| Compound | Symmetry | Method | Result |
|---|---|---|---|
| La2Cu4SnGe3 | P-4m2 | r2SCAN | spectral reflectance R(λ) at 450 nm 49 %; spectral reflectance R(λ) at 550 nm 51 %; spectral reflectance R(λ) at 633 nm 52 %; spectral reflectance R(λ) at 650 nm 52 % |
| Cd₃O₄Zn | P4̄3m, No. 215 | HSE06+SOC | 900 K intrinsic carrier concentration 4.4e+16 cm^-3 |